Crystal; Space group; Functional; Result
La4CuO7; C2/m; DFT-r2SCAN; "unit cell volume (24 atoms) 363.3 Å³; volume per atom 15.14 Å³"
SnMo3S2Te6; P3m1; rev-vdW-DF2; "unit cell volume 292.3 Å³; number of formula units Z 1"
Cu2CdSnSeS3; Cm; DFT-r2SCAN; "unit cell volume 351.7 Å³; number of atoms in the cell 16"
In2AsP; P-4m2; DFT-PBE; unit cell volume (4 atoms) 112.0 Å³
Pt5Be4Cd; P4/mmm; DFT (LDA); unit cell volume (Z = 1) 120.0 Å³
XA-type Fe2CoSi; -; revTPSS; "unit cell volume 169.4 Å³; number of formula units Z 4"
MgZnSnO4; Pmma; MACE-MPA-0 (machine-learned potential); "unit cell volume 168.5 Å³; number of formula units Z 2; volume per atom 12.03 Å³"
SrMg(CO3)2; R-3; DFT-r2SCAN; "unit cell volume (hexagonal axes) 343.8 Å³; number of atoms in the cell 30"
CdBe2SeS2; Cc; DFT-PBEsol; "unit cell volume 431.2 Å³; number of atoms in the cell 24; volume per atom 17.97 Å³"
LaCuF6; R-3; DFT-PBEsol; unit cell volume (hexagonal axes, Z = 3) 354.0 Å³
Hf2TiN2O3; Amm2; DFT-r2SCAN; "unit cell volume 418.1 Å³; number of formula units Z 4; volume per atom 13.06 Å³"
Ti8MoIr; P4/m; DFT-r2SCAN; "unit cell volume (Z = 1) 164.1 Å³; volume per atom 16.41 Å³"